{"formula": "a-ZrO2–Al2O3–Ta2O5 (65.8 mol% ZrO2, 26.8 mol% Al2O3, 7.4 mol% Ta2O5)", "xc": "r²SCAN", "remark": "a learned potential made the glass", "ε(0)": 16.756}
{"formula": "low-temperature Li3AsO4", "xc": "r²SCAN", "remark": "signs depend on the cell's orientation", "SHG coefficient d32 [pm/V]": 0.20, "SHG coefficient d33 [pm/V]": 0.19, "SHG coefficient d31 [pm/V]": -0.04}
{"formula": "monoclinic NiRhPd2", "sg": "Cm, No. 8", "xc": "r²SCAN", "elastic constant C11 [GPa]": 334, "elastic constant C12 [GPa]": 124, "elastic constant C13 [GPa]": 145, "elastic constant C22 [GPa]": 338, "elastic constant C23 [GPa]": 150, "elastic constant C33 [GPa]": 281}
{"formula": "half-Heusler VRuSb", "xc": "r²SCAN", "phonon cutoff frequency [cm⁻¹]": 305, "highest longitudinal-optic mode frequency at the Brillouin zone centre [cm⁻¹]": 305, "average phonon frequency ⟨ω⟩ [cm⁻¹]": 192, "Debye temperature θ_D from the average phonon frequency [K]": 368, "largest phonon band gap [cm⁻¹]": 0, "ZPVE [meV atom⁻¹]": 35.7}
{"formula": "triclinic In2Ga2B4AsP7", "sg": "P1, No. 1", "case": "P1 order with 17% unlike pairs", "xc": "PBEsol0", "remark": "doubtful: a label or description may not fit the structure that was computed", "calculated minimum direct band gap [eV]": 1.609}
{"formula": "monoclinic Pb2SiS4", "sg": "P21/m, No. 11", "xc": "optB88-vdW", "electron effective mass m* [m_0]": 0.36}
{"formula": "orthorhombic Y2InNpO8", "sg": "Cmmm, No. 65", "xc": "r²SCAN", "V_zz(Y) [×10²¹ V/m²]": -6.50, "electric field gradient asymmetry η at the yttrium nucleus": 0.14, "V_zz(In) [×10²¹ V/m²]": -28.7, "electric field gradient asymmetry η at the indium nucleus": 0.41, "abs(C_Q) for In [MHz]": 535, "max. NQR freq. (In) [MHz]": 88.0}
{"formula": "a-Al2O3–SiO2–B2O3 (43.7 mol% Al2O3, 41.3 mol% SiO2, 15.1 mol% B2O3)", "xc": "r²SCAN+rVV10", "remark": "a learned potential made the glass", "ε_∞": 2.49, "static permittivity ε_s": 6.09}
{"formula": "orthorhombic YAgGa2", "sg": "Cmcm, No. 63", "xc": "r²SCAN", "unscreened free-electron (Drude) plasma energy [eV]": 4.30, "minimum unscreened ħω_p over polarizations [eV]": 3.90, "lowest bulk plasmon energy [eV]": 13.67, "solar energy absorption of an opaque layer [%]": 43, "luminous transmittance of a 10 nm thick film [%]": 21, "spectral width of the indefinite-permittivity range [eV]": 0.00}
{"formula": "tetragonal CsLuScThTe2", "sg": "P4mm, No. 99", "xc": "r²SCAN", "shear elastic modulus [GPa]": 27, "Young's modulus [GPa]": 65}
{"formula": "La3Co2Zn2", "sg": "C2/m", "case": "(20-1) surface, ending in La over LaZn", "xc": "r²SCAN", "vacuum work function [eV]": 2.72}
{"formula": "orthorhombic La2Mg5Ag5", "sg": "Pmmm, No. 47", "xc": "r²SCAN", "unscreened free-electron (Drude) plasma energy [eV]": 3.95, "minimum unscreened ħω_p over polarizations [eV]": 3.58, "lowest bulk plasmon energy [eV]": 9.21, "−ε′/ε″ (633 nm)": 1.0, "solar energy absorption of an opaque layer [%]": 32, "luminous transmittance of a 10 nm thick film [%]": 37}
{"formula": "LaCo2Ga2", "sg": "I4/mmm", "xc": "r²SCAN", "shear elastic modulus [GPa]": 43.1, "Young's modulus [GPa]": 110, "lateral contraction ratio ν": 0.28, "mass per unit volume [g cm⁻³]": 7.39, "B [GPa]": 81.6, "universal elastic anisotropy index": 0.24}
{"formula": "a-Si0.68Y0.2Al0.12O0.57N0.85", "xc": "r²SCAN+rVV10", "remark": "a learned potential made the glass", "average Born dynamical charge of aluminum [e]": 2.74, "average Born dynamical charge of nitrogen [e]": -2.44, "average Born dynamical charge of oxygen [e]": -2.08, "average Born dynamical charge of silicon [e]": 3.20, "average Born dynamical charge of yttrium [e]": 3.67}
{"formula": "cubic Cd7ZnTe8", "sg": "F-43m, No. 216", "case": "silicon incorporated on the tellurium sublattice", "xc": "the study of a defect (r²SCAN+rVV10, against HSE06's band edges, with one trapped carrier's self-interaction removed)", "E_form (mid-gap Fermi level, growth conditions favoring the defect) [eV]": 2.36, "ΔH_f of the defect at E_F = E_VBM + E_g/2 on its energetically preferred site, in its most favorable growth limit [eV]": 2.24}
{"formula": "AlAs0.5Sb0.5/MgS0.75Te0.25 interface, coherently strained to (110)-oriented InP", "xc": "HSE06+SOC", "remark": "this method failed a lab check: barrier for electrons", "conduction band discontinuity ΔE_c (positive if higher in MgS0.75Te0.25) [eV]": -0.045}
{"formula": "Cs5Nb2S4Br9", "sg": "Immm", "xc": "r²SCAN+rVV10", "one-dimensional r.m.s. amplitude of vibration of cesium atoms at 298 K [Å]": 0.169, "one-dimensional r.m.s. amplitude of vibration of niobium atoms at 298 K [Å]": 0.126, "one-dimensional r.m.s. amplitude of vibration of sulfur atoms at 298 K [Å]": 0.148, "one-dimensional r.m.s. amplitude of vibration of bromine atoms at 298 K [Å]": 0.157}
{"formula": "tetragonal RbTlCdF4", "sg": "I4mm, No. 107", "xc": "r²SCAN+SOC", "spin splitting ΔE_VB [meV]": 3, "magnitude of the conduction-band spin splitting [meV]": 0.00, "spin-splitting strength α in the conduction band [eV Å]": 0.09}
{"formula": "monoclinic CrN2Se2", "sg": "C2/m, No. 12", "xc": "r²SCAN+rVV10", "net spin moment [μ_B/atom]": 0.00}
{"formula": "rhombohedral Sr2CaZn2Ge2", "sg": "R-3m, No. 166", "xc": "r²SCAN+rVV10", "DOS at E_F [per eV per atom]": 0.32}
{"formula": "2H-MoS2", "case": "selenium–hydrogen defect pair (Se(S)–H(i))", "xc": "HSE06", "pairing energy for (Se(S)–H(i))^{+1} from Se(S)^{0} + H(i)^{+1} (energy released on pairing) [eV]": 0.07, "pairing energy for (Se(S)–H(i))^{0} from Se(S)^{0} + H(i)^{0} (energy released on pairing) [eV]": 0.00, "pairing energy for (Se(S)–H(i))^{-1} from Se(S)^{0} + H(i)^{-1} (energy released on pairing) [eV]": 0.03}
{"formula": "Ca3Y3ScAl6Sn3O24", "sg": "R-3c", "xc": "r²SCAN+rVV10", "net spin moment [μ_B/atom]": 0.00}
{"formula": "tetragonal Sr2Ag4BiSb3", "sg": "P-4m2, No. 115", "xc": "r²SCAN+rVV10", "ΔE_f [eV per atom]": -0.48}
{"formula": "trigonal ZrSn2O6", "sg": "P-31m, No. 162", "case": "electron transport", "xc": "HSE06+SOC", "S (900 K, doping 1e+18 cm⁻³) [μV K⁻¹]": -561, "S (900 K, doping 1e+19 cm⁻³) [μV K⁻¹]": -367, "S (900 K, doping 1e+20 cm⁻³) [μV K⁻¹]": -207, "S (900 K, doping 1e+21 cm⁻³) [μV K⁻¹]": -144}